{"formula": "chalcopyrite CdSiAs2", "sg": "I-42d", "xc": "DFT-PBEsol", "median energy of the optical transitions [eV]": 3.241}
{"formula": "tetragonal WV2HfO10", "sg": "P4, #75", "xc": "r²SCANh", "median energy of the optical transitions [eV]": 6.528}
{"formula": "monoclinic SnAg2SrS3Se", "sg": "P21, #4", "xc": "mBJ", "median energy of the optical transitions [eV]": 5.908}
{"formula": "monoclinic ZnTa2O6 (zinc tantalate)", "sg": "C2, #5", "xc": "hybrid DFT (HSE06)", "median energy of the optical transitions [eV]": 9.704}